First-principles data

| Compound | Symmetry | System | Theory | Remark | Result | experiment |
|---|---|---|---|---|---|---|
| AlB2-type HfB₂ | - | temp. 300 K | r2SCAN meta-GGA | metallic, and in good metals electrons carry most of the heat; the lattice part leaves out scattering by electrons, so may be too high | electronic part of the thermal conductivity at room temperature derived from the electrical resistivity via the W–F law 140 W/(m K); lattice component of thermal conductivity (κ_l) 100 W/(m K); phonon thermal conductivity of the isotopically pure crystal 130 W/(m K); lattice thermal conductivity at a grain size of 100 nm 34 W/(m K); lattice thermal diffusivity (D_lat) 39 mm²/s; isochoric heat capacity per unit volume 2.70 MJ/(m³ K); anharmonic linewidth/frequency (heat-capacity-weighted, %) 0.23 | thermal conductivity = 107 W/(m K) (ceramic, 298 K, reaction spark plasma sintered, 95.4% dense) |
| BaCaCu₂Si₂ | P-3m1, no. 164 | - | r2SCAN meta-GGA | metallic, and in good metals electrons carry most of the heat | electronic part of the thermal conductivity at room temperature derived from the electrical resistivity via the W–F law 33 W/(m K); K/G 2.08; longitudinal speed of sound 4.77 km/s; transverse sound velocity 2.58 km/s; mean sound velocity v_m 2.88 km/s; characteristic Debye temperature Θ 304 K; minimal lattice thermal conductivity (k_min) 0.69 W/(m K) | - |